At the DFT-r2SCAN level, the (121) facet of Cu<sub>4</sub>Pt in #87 (terminated by Cu4Pt over Cu4Pt) shows a surface energy of 1.54 J/m².
At the r2SCAN+rVV10 with HSE06 band edges level, Ga<sub>i</sub> in chalcopyrite GaCuTe<sub>2</sub> shows an emission width at 300 K (hole capture at charge 0) of 0.25 eV.
At the DFT-PBEsol level, CrFeNd<sub>2</sub>O<sub>6</sub> in #123 shows a density of states within about 0.2 eV of the Fermi level of 1.718 states/eV per atom, a spin polarisation near the Fermi level of 78.41 % and a largest spin moment on one atom of 3.042 μB.
At the DD-PBE0 level, RuBa<sub>2</sub>H<sub>6</sub> in #225 shows a calculated band gap of 3.87 eV.
At the r2SCAN+rVV10 level, InAuI<sub>4</sub> in #82 shows a formation energy of -0.36 eV per atom.
At the DFT-r2SCAN level, the (10-17) facet of NiLaO<sub>3</sub> in #167 shows a surface energy of 1.47 J/m².
According to DFT-r2SCAN, CaC<sub>2</sub> in #12 has an electron density of states mass of 0.57 m_e, an effective density of conduction states at 300 K of 1.1e+19 per cm³, a distance to the next conduction band of 4.50 eV, a hole mass of 2.7 m_e, a hole density of states mass of 4.1 m_e and an effective density of valence states at 300 K of 2.1e+20 per cm³.
At the Stillinger-Weber (force field) level, Hg<sub>3</sub>Cd<sub>2</sub>STe<sub>4</sub> in #8 (under uniaxial strain of -2.4% in the [010] direction, other dimensions fixed) shows an energy relative to the unstrained cell of 4.269 meV/atom and a uniaxial stress, positive in tension of -1.790 GPa.
At the DFT-r2SCAN level, Ti<sub>7</sub>Sr<sub>2</sub>O<sub>16</sub> in #148 shows a formation energy of -3.31 eV per atom.
At the DFT-r2SCAN level, Tc<sub>2</sub>Re<sub>5</sub>CN<sub>2</sub> in #187 shows a formation energy of -0.14 eV per atom.
At the r2SCAN+U level, CoMgGeO<sub>4</sub> in #74 shows a formation energy of -2.08 eV per atom.
According to DFT-r2SCAN, the (111) facet of ZnCu<sub>2</sub>GeSe<sub>2</sub>S<sub>2</sub> in #42 (terminated by half a plane of Zn over S, from the bulk band edges) has a surface electron affinity of 4.93 eV.
According to r2SCAN+rVV10, Sn<sub>3</sub>SrI<sub>8</sub> in #166 has a mean Bader charge (Sr) of 1.52 e, a mean Bader charge (Sn) of 0.97 e and a mean Bader charge (I) of -0.55 e.
According to r2SCAN + spin-orbit coupling, electrons in the conduction band of scheelite-type CaSeO<sub>4</sub> has a Seebeck coefficient at 300 K (doping 1e+18 per cm³) of -418 μV/K, a Seebeck coefficient at 300 K (doping 1e+19 per cm³) of -226 μV/K and a Seebeck coefficient at 300 K (doping 1e+20 per cm³) of -77 μV/K.
According to DFT-r2SCAN, RhNa<sub>6</sub>F<sub>12</sub> in #2 has a field gradient Vzz (Rh) of 17.8 ×10²¹ V/m² and a field gradient's asymmetry (Rh) of 0.29.
At the DFT-r2SCAN level, Zn<sub>4</sub>Cu<sub>2</sub>Sc in #139 shows a bulk modulus of 112 GPa.
At the HSE06 + spin-orbit coupling level, AuNa<sub>2</sub>Sb in #63 shows a undoped carriers of each sign (300 K) of 2.4e+14 per cm³, a undoped carriers of each sign (600 K) of 1.8e+17 per cm³ and a undoped carriers of each sign (900 K) of 2.3e+18 per cm³.
According to DFT-PBEsol, Y<sub>2</sub>CN<sub>2</sub>O<sub>2</sub> in #164 has a lowest optical phonon at the zone centre (negative if imaginary) of 120.4 cm⁻¹, a mean lattice thermal conductivity at 300 K of 9.225 W/(m K), a lattice thermal conductivity across the c axis at 300 K of 10.65 W/(m K), a lattice thermal conductivity along the c axis at 300 K of 6.364 W/(m K) and a mean lattice thermal conductivity at 300 K with a single isotope of each element of 9.228 W/(m K).
According to DFT-r2SCAN, Zr<sub>10</sub>Ge<sub>6</sub>C in #162 has an electrons per atom (filled shells, Zr 4d) of 3.0, a band centre from the Fermi level (filled shells, Zr 4d) of -1.98 eV, an electrons per atom (filled shells, Ge 4s) of 1.3, a band centre from the Fermi level (filled shells, Ge 4s) of -8.82 eV, an electrons per atom (filled shells, Ge 4p) of 3.1 and a band centre from the Fermi level (filled shells, Ge 4p) of -2.71 eV.
At the r2SCAN+rVV10 level, C<sub>6</sub>H<sub>8</sub>N<sub>12</sub>Zn in #2 shows an energy above hull of 282 meV/atom, a cohesive energy of 4.52 eV/atom and a density of 1.90 g/cm³.
At the r2SCAN with HSE06 band edges level, Cl on O's site in TiSn9O20 in C2/m (site 4i at 0.06 0 0.25, in the growth that favours it most) (remark: further charges may be stable) shows a formation energy with Fermi level at valence band top (charge 0) of 2.35 eV.
According to DFT-HSE06, diffusion of Zn-site Ga via Zn vacancies in ZnO (q=-1) (remark: this method missed its lab check) has a migration barrier (within the (0 0 1) plane) of 1.55 eV.
At the r2SCAN+rVV10 shifted to the HSE06 gap level, Cs4PbO3 in P21 shows a refractive index at long wavelengths of 1.99, an electronic permittivity of 3.94, a refractive index at 589 nm of 2.09, a birefringence at long wavelengths of 0.043, a birefringence at 589 nm of 0.068 and a Abbe number of 9.7.
According to DFT-r2SCAN, cubic SnBaO<sub>3</sub> in #221 has a formation energy of -2.46 eV per atom.
According to DFT-r2SCAN, RhCeSr<sub>2</sub>O<sub>6</sub> in #14 has a nearest neighbours (Rh–O) of 1.97 Å, a nearest neighbours (Ce–O) of 2.19 Å and a nearest neighbours (Sr–O) of 2.56 Å.
According to r2SCAN+rVV10, Hf<sub>3</sub>Pb<sub>2</sub>S<sub>8</sub> in #12 has a nearest neighbours (Hf–S) of 2.48 Å and a nearest neighbours (Pb–S) of 2.84 Å.
At the r2SCAN+rVV10 level, C<sub>22</sub>H<sub>28</sub>I<sub>4</sub>N<sub>4</sub>O<sub>2</sub>PtS<sub>2</sub> in #2 shows a quadrupole coupling size (S) of 31.2 MHz and a highest NQR line (S) of 15.9 MHz.
According to DFT-HSE06, the (Y<sub>Hf</sub>–Li<sub>i</sub>) defect complex in monoclinic HfO<sub>2</sub> has a binding energy (positive if they attract) (Fermi level at mid-gap) of 0.30 eV and a binding energy (positive if they attract) (between neutral defects) of 5.26 eV.
According to r2SCAN+rVV10 with HSE06 band edges, Cr<sub>Y</sub> in AlYBa<sub>2</sub>Se<sub>5</sub> in #2 (remark: further charges may be stable) has a zero phonon line (hole capture at charge -1) of 1.75 eV, a relaxation energy (hole capture at charge -1) of 0.64 eV, a mean phonon energy (hole capture at charge -1) of 16 meV, a lower bound on the Huang Rhys factor (hole capture at charge -1) of 40.5, a classical barrier to nonradiative capture (hole capture at charge -1) of 0.48 eV and an emission peak if radiative (hole capture at charge -1) of 1.11 eV.
At the r2SCAN+rVV10 level, PtK<sub>2</sub>TeS in #44 shows an electron density of states mass of 2.4 m_e, an effective density of conduction states at 300 K of 9.3e+19 per cm³, a distance to the next conduction band of 2.10 eV, a hole mass of 1.4 m_e, a hole density of states mass of 7.9 m_e and an effective density of valence states at 300 K of 5.6e+20 per cm³.
At the DFT-PBEsol level, CaSrTe<sub>2</sub> in #166 shows a lowest optical phonon at the zone centre (negative if imaginary) of 87.50 cm⁻¹, a mean lattice thermal conductivity at 300 K of 6.207 W/(m K), a lattice thermal conductivity across the c axis at 300 K of 6.097 W/(m K), a lattice thermal conductivity along the c axis at 300 K of 6.428 W/(m K) and a mean lattice thermal conductivity at 300 K with a single isotope of each element of 6.396 W/(m K).
According to r2SCAN+rVV10, amorphous Si66Ca21Y13 oxynitride with 29% N (remark: a learned potential made the glass; this method failed its lab check; its conductivities tend to be low) has a Allen-Feldman thermal conductivity (600 K) of 1.05 W/(m K).